DFT results

ordered In0.75Ga0.25P (space group P-43m), P monovacancy, defect formation energy minimized over growth conditions by r2SCAN with HSE06 band edges (remark: further charges may be stable) -> formation energy with Fermi level in mid gap 2.01 eV
ordered Mg0.5Cd0.5Se (space group R3m), In-for-Cd substitution, defect formation energy minimized over growth conditions by r2SCAN+rVV10 with HSE06 band edges (remark: further charges may be stable) -> formation energy with Fermi level in mid gap -0.27 eV
ordered BeGeAs0.5P1.5 (space group C2), O-for-P substitution, 2b lattice site, (x, y, z) = (0, 0.78, 0.5), growth limit where this defect forms most easily by r2SCAN with HSE06 band edges -> formation energy with Fermi level in mid gap 3.66 eV
BeCdSn2As4 (space group I-4), Be vacancy, in the growth that favours it most by r2SCAN+rVV10 with HSE06 band edges (remark: further charges may be stable) -> formation energy with Fermi level in mid gap 1.07 eV
monoclinic hafnium dioxide (space group P2_1/c), Mg interstitial, defect formation energy minimized over growth conditions by r2SCAN with HSE06 band edges (remark: further charges may be stable) -> formation energy with Fermi level in mid gap 0.12 eV
ZnCuAgSiTe4 (space group I-4), antisite Cu on the Zn sublattice, defect formation energy minimized over growth conditions by r2SCAN+rVV10 with HSE06 band edges -> formation energy with Fermi level in mid gap -0.14 eV
Al2Sr3P4 (space group C2/c), Mg-for-Al substitution, defect formation energy minimized over growth conditions by r2SCAN with HSE06 band edges (remark: further charges may be stable) -> formation energy with Fermi level in mid gap 0.24 eV
ordered Ge0.25Si0.75 (space group P-4m2), Sn-for-Ge substitution, defect formation energy minimized over growth conditions by r2SCAN with HSE06 band edges -> formation energy with Fermi level in mid gap 0.57 eV
CdAg2O4 (space group I4_1/a), F-for-O substitution, equilibrated with the crystal's decomposition phases by r2SCAN with HSE06 band edges (remark: further charges may be stable) -> formation energy with Fermi level in mid gap 0.45 eV
AlLiK2P2 (space group Ibam), interstitial P, defect formation energy minimized over growth conditions by r2SCAN with HSE06 band edges -> formation energy with Fermi level in mid gap 1.97 eV
wurtz-stannite MgCu2SiSe4, Li-for-Mg substitution, defect formation energy minimized over growth conditions by r2SCAN with HSE06 band edges -> formation energy with Fermi level in mid gap -0.31 eV
Bi4GeTe7 (space group P-3m1), Bi monovacancy, 2d position, fractional coordinates 1/3, 2/3, 0.15, growth conditions that best promote this defect by r2SCAN+rVV10 with HSE06 band edges -> formation energy with Fermi level in mid gap 0.31 eV
dirhodium trioxide(II), Ho-for-Rh substitution, defect formation energy minimized over growth conditions by r2SCAN with HSE06 band edges -> formation energy with Fermi level in mid gap 1.30 eV
ordered Hg0.5Cd0.25Zn0.25S (space group I-42m), N-for-S substitution, defect formation energy minimized over growth conditions by r2SCAN with HSE06 band edges (remark: further charges may be stable) -> formation energy with Fermi level in mid gap 3.98 eV
In6MoO12 (space group R-3), Tb on In's site, in the growth that favours it most by r2SCAN with HSE06 band edges (remark: further charges may be stable) -> formation energy with Fermi level in mid gap 0.65 eV
Al4BaO7 (space group Pnma), K-for-Ba substitution, defect formation energy minimized over growth conditions by r2SCAN with HSE06 band edges (remark: further charges may be stable) -> formation energy with Fermi level in mid gap 0.11 eV
ZrIn3Sc3Se8 (space group R-3m), antisite In on the Sc sublattice, defect formation energy minimized over growth conditions by r2SCAN+rVV10 with HSE06 band edges -> formation energy with Fermi level in mid gap 0.54 eV
monoclinic BiBa2SbO6, Si-for-Sb substitution, defect formation energy minimized over growth conditions by r2SCAN with HSE06 band edges -> formation energy with Fermi level in mid gap 2.43 eV
AgGeSiP3 (space group Cm), antisite P on the Si sublattice, defect formation energy minimized over growth conditions by r2SCAN with HSE06 band edges -> formation energy with Fermi level in mid gap 1.18 eV
double perovskite PtZnLa2O6, Mg-for-La substitution, defect formation energy minimized over growth conditions by r2SCAN with HSE06 band edges (remark: further charges may be stable) -> formation energy with Fermi level in mid gap 1.46 eV
Ag2InAlSe4 (space group I-4), F on Se's site, in the growth that favours it most by r2SCAN+rVV10 with HSE06 band edges -> formation energy with Fermi level in mid gap 1.83 eV
Ca5SrO6 (space group C2/m), interstitial O, defect formation energy minimized over growth conditions by r2SCAN with HSE06 band edges -> formation energy with Fermi level in mid gap 1.99 eV
TaMg2N3 (space group C2/m), Mg monovacancy, 2d (0, 0.5, 0.5), growth limit minimizing the defect's ΔHf by r2SCAN with HSE06 band edges -> formation energy with Fermi level in mid gap 2.96 eV
wurtzite BeO (space group P63mc), Li on Be's site, in the growth that favours it most by r2SCAN with HSE06 band edges (remark: further charges may be stable) -> formation energy with Fermi level in mid gap -1.23 eV
ZnTiF6 (space group R-3), interstitial H, in the growth that favours it most by r2SCAN with HSE06 band edges -> formation energy with Fermi level in mid gap -0.23 eV
ordered ZnSiAs0.5P1.5 (space group C2), P monovacancy, 2b lattice site, (x, y, z) = (0, 0.74, 0.5), growth limit where this defect forms most easily by r2SCAN with HSE06 band edges -> formation energy with Fermi level in mid gap 2.47 eV
hexaindium heptasulfide (In6S7) (space group P2_1/m), F-for-S substitution, Wyckoff position 2e (0.83, 0.25, 0.97), at the chemical potential limit most favorable to the defect by r2SCAN with HSE06 band edges -> formation energy with Fermi level in mid gap 0.56 eV
PdF4 (space group Fdd2), S on F's site, site 16b at 0.11 0.09 0.78, in equilibrium with the phases into which the crystal would decompose by r2SCAN with HSE06 band edges (remark: further charges may be stable) -> formation energy with Fermi level in mid gap 7.41 eV
Be2MgS3 (space group Cc), interstitial Be, defect formation energy minimized over growth conditions by r2SCAN with HSE06 band edges -> formation energy with Fermi level in mid gap 1.54 eV
α-magnesium pyrovanadate (space group P2_1/c), H interstitial, defect formation energy minimized over growth conditions by r2SCAN with HSE06 band edges -> formation energy with Fermi level in mid gap 0.18 eV
AcSF (space group P4/nmm), Ce on Ac's site, in the growth that favours it most by r2SCAN with HSE06 band edges -> formation energy with Fermi level in mid gap 0.13 eV
Bi10O24Se3 (space group C2), O monovacancy, Wyckoff position 4c at (0.22, 0.28, 0.31), chemical potentials set by the host's decomposition phases by r2SCAN with HSE06 band edges -> formation energy with Fermi level in mid gap 1.65 eV